First-principles data

compound	symmetry	method	result
Ba₂GaSi₃	P3m1, trigonal	DFT-PBEsol	phonon-limited electrical resistivity at room temperature in the lowest-resistivity direction 41.14 micro-ohm cm; ratio of the largest to the smallest principal resistivity 3.16; resistivity due to phonon scattering at 77 K, calculated with Ziman's formula 8.87 micro-ohm cm; phonon-limited (1/ρ)(dρ/dT) at room temperature 0.36 % per K; Drude scattering time τ at room temperature 9.0 fs; PBEsol plasma energy 3.20 eV
Ti₃Fe₉Ge₄	Pm-3m, cubic	DFT (r2SCAN)	heat of formation -0.19 eV/atom